First-principles data

MnP$_{2}$ (manganese diphosphide) (Pnnm) by r2SCAN -> ΔE$_{f}$ -0.40 eV atom⁻¹